[r2SCAN meta-GGA] monoclinic C3 Ge3 Nb4 W2 (C2/c): volume of the unit cell = 669.6 Å³, number of atoms in the cell = 48